Computed values

Formula	Space group	Method	Maximum principal index of refraction at λ = 633 nm
ZnIn$_{2}$SnO$_{6}$	R3	r²SCAN with the gap of HSE06, with independent particles	2.05